DFT results

Calculations on 56.2In2O3·43.8HfO2 glass with r2SCAN+rVV10 (remark: a learned potential made the glass) yield a density of 7.71 g/cc.

With r2SCAN, we obtain for Co5LiS8 [F-43m, no. 216] a density of 4.32 g/cc, a formation energy with respect to competing phases of 25 meV/atom, a cohesive energy of 4.09 eV atom⁻¹ and a D(E_F) of 0.37 per eV per atom.

Calculations on Ir3Ru [Pm-3m, no. 221] with r2SCAN yield a density of 20.08 g/cc, a formation energy with respect to competing phases of 3 meV/atom, a cohesive energy of 6.96 eV atom⁻¹ and a D(E_F) of 0.83 per eV per atom.

With r2SCAN, we obtain for glassy Co91Ta5Zr4 (remark: a learned potential made the glass; some cells are partly ordered) a density of 9.43 g/cc.

Calculations on MoSi2O7 [P2_1, no. 4] with r2SCAN+rVV10 yield a density of 3.47 g/cc, a formation energy with respect to competing phases of 31 meV/atom and a cohesive energy of 6.20 eV atom⁻¹.

Calculations on Ru4Rh5 [R-3m] with r2SCAN yield a density of 12.44 g/cc, a formation energy with respect to competing phases of 10 meV/atom, a cohesive energy of 5.82 eV atom⁻¹ and a D(E_F) of 1.02 per eV per atom.

Calculations on VNi [I41/amd] with r2SCAN yield a density of 7.56 g/cc, a formation energy with respect to competing phases of 91 meV/atom and a D(E_F) of 0.69 per eV per atom.

Calculations on SnPtNi6 [Fm-3m, no. 225] with r2SCAN yield a density of 11.31 g/cc, a formation energy with respect to competing phases of 69 meV/atom, a cohesive energy of 4.67 eV atom⁻¹ and a D(E_F) of 0.67 per eV per atom.

With r2SCAN, we obtain for glassy Ni34Zr25Ti24P17 (remark: a learned potential made the glass) a density of 6.460 g/cc and a formation energy per atom (E_form) of -0.635 eV atom⁻¹.

With r2SCAN, we obtain for glassy Fe74Co7Nb6B13 (remark: a learned potential made the glass) a density of 7.66 g/cc.

With r2SCAN+U+rVV10, we obtain for V4Zn2O9 [C2/c, no. 15] a density of 5.23 g/cc and a formation energy with respect to competing phases of 37 meV/atom.

With r2SCAN+rVV10, we obtain for an amorphous solid of 70.1% TeO2, 24.9% WO3, 5.0% ZrO2 by moles (remark: a learned potential made the glass) a density of 5.95 g/cc.

Calculations on Cu3BaTl4O6 [C2/m, no. 12] with r2SCAN+U+rVV10 yield a density of 7.34 g/cc.

Calculations on Ta2SrBa3O9 [P6_3/mmc, no. 194] with r2SCAN yield a density of 6.70 g/cc.

Calculations on Cr4MnZnS8 [F-43m, no. 216] with r2SCAN yield a density of 3.83 g/cc, a formation energy with respect to competing phases of 1 meV/atom and a cohesive energy of 4.11 eV atom⁻¹.

Calculations on Ba2SrAlSi2 [Ibam] with r2SCAN yield a density of 3.78 g/cc.